Calculated properties

Formula & Symmetry & Case & Functional & Remark & Result \\
\hline
tetragonal BaSiAs₂ & I4̄2d & temperature: 300 & r2SCAN+rVV10 & - & largest principal value of the r2SCAN BTE lattice thermal conductivity tensor at 300 K 2.06 W/m-K; mean κ_lat at 300 K with no phonon–isotope scattering (r2SCAN phonon BTE) 1.75 W/m-K; r2SCAN BTE 4ph share of heat-carrying phonon scattering at T = 300 K 10.4 %; Λ50 at 300 K (phonon BTE, r2SCAN) 11.7 nm; aa component of the lattice thermal conductivity tensor at 300 K (BTE with r2SCAN force constants) 2.06 W/m-K; lattice thermal conductivity along the b axis at 300 K (BTE, r2SCAN) 2.06 W/m-K \\
Cl interstitial at the interface between Ge and the Si(001) substrate & - & 1.69×10¹⁴ cm⁻² & r²SCAN & another sort of site may lie lower & interstitial site energy in the bulk-like region of Si, referenced to the main interfacial site 0.04 eV; energy of an interstitial at the interface relative to the main interface site 0.00 eV; interstitial site energy in the bulk-like region of Ge, referenced to the main interfacial site 0.93 eV \\
film of orthorhombic Ag₂GeS₃(100) on tetragonal BPO₄(100) & - & - & r2SCAN+rVV10 with HSE06 band edges & - & valence band offset ΔEv (positive if lower in BPO₄) 5.90 eV; conduction band offset ΔEc (positive if lower in BPO₄) -2.12 eV \\
monoclinic Na₅InBr₆ & C2/m & - & r2SCAN+rVV10 & - & energy above the convex hull 31 meV atom⁻¹; atomization energy per atom 3.03 eV atom⁻¹; D_calc 3.57 g/cm3 \\
monoclinic YCoW₂O₈ & P2 & - & HSE06 & - & highest Co on-site moment magnitude within atom-centered spheres 2.58 μ_B; highest W on-site moment magnitude within atom-centered spheres 0.36 μ_B \\
ordered Hf₀.₇₅Ti₀.₂₅S₂ & - & two-dimensional structure, biaxial strain ε∥ = -3% & HSE06 & - & calculated bandgap 1.24 eV \\
tetragonal HfNbO₄ & I4₁md & - & PBEsol+U & - & maximum longitudinal piezoelectric stress coefficient 0.21 C/m2; maximum d33 over all directions 0.7 pC/N; largest shear piezoelectric strain coefficient 1.4 pC/N; magnitude of dh 0.8 pC/N; highest longitudinal piezoelectric coefficient g 2.4 mV m/N; largest electromechanical coupling k_t² 0.0 % \\
I-42d CuAlS2(101) on F-43m YPtSb(110) & - & - & r2SCAN+rVV10 with HSE06 band edges & - & valence band offset ΔEv (positive if lower in YPtSb) -1.62 eV; conduction band offset ΔEc (positive if lower in YPtSb) 0.87 eV \\
BaSr3O8 & Fmmm & -3% uniaxial strain along [001] & evGW0@PBEsol & - & calculated bandgap 5.24 eV \\
BaAsO3 & P1 & - & HSE06 & - & calculated bandgap 4.93 eV \\
Sr2Ni5Zn5 & Pmmm & - & r²SCAN & - & minimum Ni–Zn interatomic distance 2.46 Å; shortest Zn–Zn distance 2.55 Å; minimum Sr–Zn interatomic distance 2.94 Å \\
orthorhombic MgCo₅Zn₇ & Imm2 & - & r²SCAN & - & Drude plasma frequency 5.08 eV; root mean square (RMS) electron velocity on the Fermi surface 7.02 ×10⁵ m/s; bulk resistivity × electron mean free path 15.2 ×10⁻¹⁶ Ω m²; minimum unscreened plasma frequency 4.09 eV; highest plasma frequency ωp in any direction 5.59 eV; electrical resistivity times electron mean free path (ρ·λ) for transport along the best axis 12.5 ×10⁻¹⁶ Ω m² \\
tetragonal La₅InTe₄ & I4/m & - & PBEsol & - & net magnetic moment μ 0.00 μB per atom \\
triclinic MnVCl₆ & P1 & - & r2SCAN+U+rVV10 & - & opposite-spin valence band edge below the VBM 1.04 eV; opposite-spin CBM relative to the overall CBM 2.07 eV \\
hexagonal ScMo₃O₇(OH) & P6₃mc & (112̄2) slab & r2SCAN+U & may be polar & E_surf 1.52 J m⁻² \\
rhombohedral Ho₃Tm₅N₈ & R3̄m & - & r²SCAN & - & average volume per atom 13.9 Å³/atom \\
V3S4 & P63/m & - & r²SCAN & - & net magnetic moment μ 0.00 μB per atom \\
tetragonal Hf₂ZrPd₄Sb₄ & I4̄2m & valence-band holes & r2SCAN+SOC & The undoped crystal's own electrons and holes change the coefficient by 10 μV/K or more up to 10¹⁹ per cm³ at 900 K, and the second set's often at heavier doping and lower temperature too. Those values hang on the gap, and on giving electrons and holes the same relaxation time. HSE06 gives these bands a gap of 0.93 eV & thermopower S with 1e+18 carriers/cm³ at 900 K 161 uV/K; thermopower S with 1e+19 carriers/cm³ at 900 K 495 uV/K; thermopower S with 1e+20 carriers/cm³ at 900 K 343 uV/K; thermopower S with 1e+21 carriers/cm³ at 900 K 153 uV/K \\
tetragonal Sc₂CoIr & P4/mmm & - & r²SCAN & - & d ln M/d ln V 1.48; bulk modulus −V(∂P/∂V) 140 GPa \\
monoclinic LiVCl₃ & C2/m & - & r2SCAN+U & - & energy above the convex hull 23 meV atom⁻¹; D_calc 2.57 g/cm3 \\
Hf3SnO8 & P2 & - & r²SCAN & - & elastic tensor component C46 -3.8 GPa \\
monoclinic HgSnSTe & C2/m & constrained to the PbSnSTe lattice & SevenNet-l3i5 (machine-learned potential) & - & minimum optical phonon frequency ω_min at the Γ point (imaginary modes negative) -75.69 1/cm \\
BaW2O6 & C2/m & - & r2SCAN+U and HSE06 & - & frequency of the highest polar LO mode 766 1/cm \\
K2AgSbS4 & Pnn2 & Si on Sb's site & r2SCAN+rVV10 with HSE06 band edges & further charges may be stable & E_ZPL (electron capture, initial charge 0) 1.44 eV; E_rel (e⁻ capture at q = 0) 0.49 eV; mean energy of the phonons coupled to electron capture by a center of charge 0 37 meV; lower-bound Huang-Rhys factor for capture of an electron by the defect with charge 0 13.2; classical barrier height Eb for radiationless electron capture at defect charge 0 0.47 eV; emission maximum assuming radiative electron capture by a center of charge 0 0.95 eV \\
2H-SnS2 & P-3m1 & interstitial Sn & HSE06 & further charges may be stable & luminescence band width at 300 K for capture of an electron by the defect with charge +3 0.29 eV \\
monoclinic NaUO(PO₄) & C2/c & - & r2SCAN+U & - & Bader volume averaged over Na sites 9.8 Å^3; Bader volume averaged over U sites 17.6 Å^3; Bader volume averaged over P sites 2.9 Å^3; Bader volume averaged over O sites 17.5 Å^3 \\
hexagonal Y₆AlTe₂ & P6̄2m & - & r2SCAN+rVV10 & - & Al local moment -0.04 μ_B \\
elpasolite Cs₂AgBiCl₆ & - & - & r2SCAN+SOC & - & magnitude of the valence-band spin splitting 0.00 meV; spin-splitting parameter α of the valence band 0.00 eV Å; spin splitting ΔCB 0.00 meV; conduction band spin splitting parameter αc 0.00 eV Å \\
YI3O9 & P21/c & - & r²SCAN & - & elastic Debye temperature θD 289.5 K \\
triclinic FePS₃ & P1̄ & - & r2SCAN+SOC & - & magnetocrystalline anisotropy energy per unit volume 0.17 MJ/m³; magnetic anisotropy energy (MAE) 0.10 meV per magnetic atom \\
hexagonal LuScO₃ & P6₃cm & - & r²SCAN & - & energy above the convex hull 45 meV atom⁻¹; atomization energy per atom 7.19 eV atom⁻¹; D_calc 6.89 g/cm3 \\
Mg4Pd3Ag & R-3m & - & r²SCAN & - & free-carrier plasma energy without interband screening 7.75 eV; smallest principal Drude plasma energy ħω_p 7.58 eV; lowest plasmon energy ħω_pl 14.15 eV; LSPR quality factor −ε′/ε″ (λ = 633 nm) 2.8; solar absorptance at zero transmittance 19 %; VLT (10 nm film) 53 % \\